formula, symmetry, case, theory, remark, result, experiment
YTaO4, Cmc21, [001] axis strained uniaxially by +1.5%, r²SCAN, -, a-axis length 3.841 angstrom; b-axis length 15.06 angstrom; length of lattice vector c 5.495 angstrom; volumetric mass density 6.977 g/cm³; mean nearest-neighbour distance 2.002 angstrom; minimum first-shell distance around Ta 1.875 angstrom, unstrained YTaO4 (phase not stated): density = 7.5 g/cm³ (Nb-activated phosphor)
AsPO5, P212121, -, r²SCAN, -, temperature derivative of thermal pressure in the a direction at 300 K 1.9 MPa/K; thermal pressure slope ∂P_th/∂T along b at 300 K 1.9 MPa/K; compressive thermal stress along c per unit temperature rise in a fixed cell at 300 K 1.4 MPa/K, -
Hf2TiO6, P21/c, -, r2SCAN0, without LO-TO splitting, highest optical phonon frequency at Γ 868 1/cm, -
LiCr(CO3)2, R-3, "temperature: 300, grain: 20, mass of: Li, mass: 9.4", "Boltzmann equation in r2SCAN+U, with Li's mass set to 9.4", -, "mean relative phonon linewidth at 300 K (BTE, r2SCAN+U, one element's mass changed) 2.30 %; relative coherence contribution to the lattice thermal conductivity at 300 K (BTE, r2SCAN+U, mass of one element modified) 3.32 %; four-phonon scattering fraction for heat-carrying phonons at 300 K (BTE, r2SCAN+U, one element's mass changed) 15.4 %; κ-weighted median phonon MFP at 300 K with mass substitution on one element (Boltzmann transport, r2SCAN with Hubbard U) 22.5 nm", -
Sc2Si4O11, P-1, -, r2SCAN+rVV10, -, volume 14.3 Å³ per atom, -
C19H11NO2RuS, P-1, -, r2SCAN+rVV10, -, hole effective mass at 8° from the c axis 5.8 m₀; effective hole mass at 8 degrees from the direction perpendicular to the a–c plane 21 m₀, -
Cd2SnSiAs4, I-4, "Al_Sn, optimal growth conditions for forming the defect", r2SCAN+rVV10 with HSE06 band edges, -, "E_f(q = +1, E_F = E_VBM) 1.36 eV; E_f(q = 0, E_F = E_VBM) 0.67 eV; E_f(q = -1, E_F = E_VBM) 0.68 eV", -
Mg3Pd2Ga4, C2/m, -, r²SCAN, -, Pd 4d PDOS at E_F (states/eV/Pd atom) 0.14; Ga 4s PDOS at E_F (states/eV/Ga atom) 0.082; Ga 4p PDOS at E_F (states/eV/Ga atom) 0.28, -
Cs4KCuO2S, P4/mmm, -, evGW0@r2SCAN, -, computed band gap E_g 2.29 eV, -
SnMgSe2, P63mc, -0.8% uniaxial strain along [1-100], r2SCAN+rVV10, -, frequency of the lowest Γ-point optical mode (negative values denote imaginary frequencies) 22.12 1/cm, -
Ti4Se6TeS, P1, -, rVV10, -, density of electronic states g(E) within roughly 0.4 eV on either side of the Fermi level 0.388 states/eV per atom, -
Sc4PdAu2Ga, R-3m, -, r²SCAN, -, DOS(E_F) (with SOC) 0.57 per eV per atom, -
Na2Tl2B10O17, C2/c, -, r²SCAN, -, electron effective mass m_n* (density of states) 6.4 m₀; N_c at 300 K 4.1e+20 cm^-3; energy separation to the next conduction band 0.00 eV; m_h* 5.3 m₀; hole DOS effective mass 5.1 m₀; valence-band effective DOS at 300 K 2.9e+20 cm^-3, -
CaSnB2S6, R-3, -, r2SCAN+SOC, -, r2SCAN gap with SOC 1.28 eV, -
Al4B6O15, R3, holes, HSE06+SOC, -, thermopower at 600 K for a doping level of 1e+18 cm⁻³ 774 μV K⁻¹; thermopower at 600 K for a doping level of 1e+19 cm⁻³ 576 μV K⁻¹; thermopower at 600 K for a doping level of 1e+20 cm⁻³ 377 μV K⁻¹; thermopower at 600 K for a doping level of 1e+21 cm⁻³ 175 μV K⁻¹, -
ZnCd2, Fm-3m, at the lattice parameters of ZnSn2, HSE06, doubtful, density of electronic states g(E) within roughly 0.2 eV on either side of the Fermi level 0.365 states/eV per atom; average Fermi velocity 12.73 10⁵ m/s, -
YNi12, I4/mmm, -, r²SCAN, -, "volume dependence of the magnetic moment, ∂ln m/∂ln V 1.23; bulk modulus 180 GPa", -
SrCa3O4, Pm-3m, "(001) biaxial strain, ε_∥ = +3%, ε_⊥ = 0", RS-DDH, -, computed band gap E_g 5.94 eV, -
Zr3AgHg2, Cmmm, "neutral v_Ag, under silver-rich conditions", r²SCAN, -, formation enthalpy 1.50 eV, -
a-ZrO2, -, "Pd_Zr, mean across sites", HSE06, this method failed its lab check; a learned potential made the glass, transition level (0/−2) above E_v 1.95 eV; transition level (0/−2) below E_c 3.26 eV; transition level (−2/−4) above E_v 3.76 eV; transition level (−2/−4) below E_c 1.44 eV, -
Sn2MoSiO6, R3, -, SCAN+rVV10, -, density of electronic states g(E) within roughly 0.2 eV on either side of the Fermi level 0.368 states/eV per atom; near-E_F spin polarization 100 %; largest atomic spin magnetic moment 1.686 μ_B, -
FeRuIr2, I4/mmm, -, r²SCAN, -, V_zz at the Fe nucleus -0.58 ×10²¹ V/m², -
Ni4In3Sn2Sb, P3m1, -, PBEsol+DMFT, -, highest long-lived on-site d-electron moment in the paramagnetic (PM) phase 0.043 μ_B; largest unscreened (instantaneous) d-shell local moment 0.964 μ_B; m*/m_band 1.173, -
Co2TiSe3, P21/m, -, r2SCAN+rVV10, -, Bader partial charge averaged over Co sites 0.30 e; Bader partial charge averaged over Ti sites 1.56 e; Bader partial charge averaged over Se sites -0.72 e, -